Calculated properties

r2SCAN gives NaIrSe2 (space group R-3m) a volume of the unit cell (hexagonal axes) of 245.5 Å³ and a number of atoms in the cell of 12.

r2SCAN predicts that Mg4ScHf3N8 (space group R-3m) has a conventional cell volume (hexagonal axes) of 534.2 Å³ and a number of formula units Z of 3.

HSE06 predicts that Ca2Pb4Te2Se3S (space group Pmmm) has a unit cell volume of 359.5 Å³ and a number of formula units Z of 1.

r2SCAN-L gives hexagonal B6 Sc1 Ti2 (space group P6/mmm, No. 191) a unit-cell volume (Z = 1) of 80.90 Å³.